Calculated properties

compound; space group; functional; result
Er2CdS4 spinel; -; r2SCAN+D4; "unit-cell volume 1375 Å³; number of atoms in the cell 56; volume per atom 24.56 Å³"
orthorhombic Cs3NaTiO4; No. 62; r2SCAN meta-GGA; "cell volume V 824.0 Å³; number of formula units Z 4; volume per atom 22.89 Å³"
AuCuSn2; R3; PET-MAD-S 1.6 (machine-learned potential); "cell volume (hexagonal axes) 751.4 Å³; number of formula units Z 9"
PoPBr; P3m1; PET-MAD-S 1.6+D3(BJ) (machine-learned potential); unit cell volume (3 atoms) 86.70 Å³
monoclinic Y3LuGaB3; No. 8; SG4; unit cell volume (16 atoms) 284.6 Å³
HgIn4P4Te; R3m; DFT (PBEsol); "unit cell volume (hexagonal axes, 30 atoms) 808.5 Å³; volume per atom 26.95 Å³"
antiperovskite Li3SeH; -; PET-OMAD-S (machine-learned potential); conventional cell volume (Z = 1) 59.44 Å³
rhombohedral Cd3Zn2S4Te; No. 160; r2SCAN meta-GGA; "volume of the conventional unit cell (hexagonal axes) 743.4 Å³; number of formula units Z 3"
tetragonal MgLu2O4; No. 139; DFT (PBE); unit-cell volume (14 atoms) 166.7 Å³
monoclinic ordered Si0.5Ge0.25Sn0.25; No. 6; PET-MAD-S 1.6 (machine-learned potential); "unit cell volume 193.8 Å³; number of atoms in the cell 8; volume per atom 24.22 Å³"
rhombohedral LiTiC2O6; No. 155; PET-OMat-S (machine-learned potential); volume of the conventional unit cell (hexagonal axes, 30 atoms) 307.5 Å³
orthorhombic Ta3Ti2W3; No. 71; HISS; unit cell volume (16 atoms) 268.8 Å³
monoclinic Ru7Ga3; No. 12; r2SCAN meta-GGA; "unit cell volume 274.5 Å³; number of atoms in the cell 20"
rhombohedral CoIrGe2Si2; No. 166; HSE06 hybrid DFT; "cell volume V (hexagonal axes, 18 atoms) 264.0 Å³; volume per atom 14.67 Å³"
tetragonal V5RuSi2; No. 115; HSE06 hybrid DFT; "unit cell volume 100.1 Å³; number of atoms in the cell 8"
monoclinic Hf2TiVO8; No. 6; DFT (PBE); "unit cell volume 222.9 Å³; number of formula units Z 1"
spinel Sn3N4; Fd-3m; optB86b-vdW; "cell volume 751.5 Å³; number of atoms in the cell 56"
orthorhombic PdCu4In; No. 65; HSEsol; unit cell volume (12 atoms) 162.2 Å³
tetragonal PtCd3; No. 123; BEEF-vdW; "cell volume (Z = 1) 82.41 Å³; volume per atom 20.60 Å³"
CaIn2O4; Fd-3m; HSE06 hybrid DFT; volume of the conventional unit cell (56 atoms) 796.3 Å³
orthorhombic CsGa3Sb4; No. 21; r2SCAN+rVV10; volume of the unit cell (32 atoms) 1039 Å³
T2-MgAl2C2; P-3m1; PET-OMat-S (machine-learned potential); "unit-cell volume 57.71 Å³; number of formula units Z 1"
MgCd2Zn2Te5; I-4m2; PET-MAD-S 1.6 (machine-learned potential); "volume of the conventional unit cell 641.7 Å³; number of formula units Z 2"
monoclinic Mg2Zn2SeS3; No. 5; DFT-LDA; "unit cell volume 340.6 Å³; number of formula units Z 2; volume per atom 21.29 Å³"
Y2Sc3In3N8; Cmm2; DFT (PBE); "unit-cell volume 414.2 Å³; number of formula units Z 2"
Ge3Si5; I-42m; HSE12; "unit-cell volume (16 atoms) 335.2 Å³; volume per atom 20.95 Å³"
cubic Zr4Rh7Si6; No. 229; r2SCAN meta-GGA; "conventional cell volume 518.8 Å³; number of atoms in the cell 34"
tetragonal Zn4LaCd; No. 123; HSE06 hybrid DFT; unit cell volume (Z = 1) 119.6 Å³
NiAs-type PtBi; P63/mmc; r2SCAN+rVV10; "cell volume V 91.00 Å³; number of formula units Z 2"
orthorhombic Zr2N2ClI; No. 25; MACE-MPA-0+D3(BJ) (machine-learned potential); "cell volume V 133.7 Å³; number of formula units Z 1; volume per atom 22.29 Å³"
tetragonal TiGa3; No. 139; r2SCAN meta-GGA; "volume of the unit cell 245.8 Å³; number of formula units Z 4; volume per atom 15.36 Å³"
tetragonal Ag2InGaTe4; No. 82; r2SCAN meta-GGA; "volume of the unit cell 517.4 Å³; number of formula units Z 2"